[r2SCAN meta-GGA] Ho-Os-Zn compound Ho4OsZn3 in P4/mmm: volume per atom = 21.3 Å³/atom
[r2SCAN meta-GGA] tetragonal barium peroxide: theoretical bandgap energy = 2.74 eV